Simulation summary

compound & space group & theory & remark & result \\
\hline
cubic CdF$_{2}$ & - & PBE & - & unit cell volume (Z = 4) 165.4 Å³ \\
CdLa$_{3}$O & Pm-3m & vdW-DF2 & - & unit cell volume (5 atoms) 142.0 Å³; volume per atom 28.39 Å³ \\
TaRe & Cmmm & PBE & - & unit cell volume (Z = 2) 65.02 Å³; volume per atom 16.26 Å³ \\
LiInSeS & Pna2$_{1}$ & r2SCAN+rVV10 & - & unit cell volume 387.5 Å³; number of atoms in the cell 16 \\
C$_{6}$H$_{18}$O$_{6}$P$_{3}$RuS$_{6}$ & C2/c & r2SCAN+rVV10 & - & unit cell volume (160 atoms) 1899 Å³; volume per atom 11.87 Å³ \\
Sc4PSeS2 & P2/m & PET-OMat-S (machine-learned potential) & - & unit cell volume 150.2 Å³; number of formula units Z 1; volume per atom 18.77 Å³ \\
ZnSi2O5 & Cmcm & MACE-MPA-0+D3(BJ) (machine-learned potential) & - & unit cell volume 311.7 Å³; number of atoms in the cell 32 \\
Nb4C5 & I4/m & r2SCAN & - & unit cell volume (18 atoms) 219.2 Å³ \\
LiSr$_{2}$AgP$_{2}$ & P-6m2 & AM05 & - & unit cell volume 133.4 Å³; number of atoms in the cell 6; volume per atom 22.24 Å³ \\
Mg$_{2}$Cd$_{3}$Sn$_{3}$O$_{8}$ & C2 & SevenNet-0+D3(BJ) (machine-learned potential) & doubtful: it relaxed to a cell whose proportions differ from the given one's by over 8% & unit cell volume 486.7 Å³; number of formula units Z 2 \\
Ga-III & I4/mmm & PET-OMat-S (machine-learned potential) & doubtful: it relaxed to a cell whose proportions differ from the given one's by over 8% & unit cell volume 38.25 Å³; number of atoms in the cell 2 \\
Na$_{2}$PdCl$_{6}$ & R-3 & HSE06+D3 & - & unit cell volume (hexagonal axes) 640.6 Å³; number of formula units Z 3 \\
In$_{3}$Al$_{2}$AsSb$_{4}$ & C2 & PET-OMAD-S+D3(BJ) (machine-learned potential) & - & unit cell volume 595.1 Å³; number of formula units Z 2 \\
HfZr$_{2}$FeCu$_{2}$Al$_{3}$ & Amm2 & r2SCAN & - & unit cell volume (18 atoms) 293.6 Å³ \\
LaYAl4 & F-43m & rev-vdW-DF2 & - & unit cell volume (Z = 4) 516.1 Å³; volume per atom 21.51 Å³ \\
Ti$_{3}$C$_{2}$N & I4/mmm & PBEsol & - & unit cell volume (12 atoms) 116.2 Å³; volume per atom 9.680 Å³ \\
TiAl7 & P2/m & EAM (force field) & - & unit cell volume (Z = 1) 134.8 Å³ \\
Nb$_{18}$Ga$_{11}$Bi & C2 & r2SCAN & - & unit cell volume 1027 Å³; number of atoms in the cell 60; volume per atom 17.12 Å³ \\
D03 YMg3 & Fm-3m & PBEsol & - & unit cell volume 382.1 Å³; number of formula units Z 4; volume per atom 23.88 Å³ \\
MoCSi & I4mm & PBE & - & unit cell volume (Z = 2) 72.16 Å³ \\
Na$_{2}$GeO$_{3}$ & Cmc2$_{1}$ & PBEsol & - & unit cell volume (24 atoms) 334.8 Å³ \\
ErHo$_{2}$Rb$_{3}$O$_{6}$ & C2/m & r2SCAN & - & unit cell volume 401.5 Å³; number of formula units Z 2 \\
(NO$_{2}$F)(ClF$_{5}$) & Cm & r2SCAN+rVV10 & - & unit cell volume 264.4 Å³; number of formula units Z 2 \\
BaYO(BO3) & Pnma & r2SCAN & - & unit cell volume 416.6 Å³; number of formula units Z 4 \\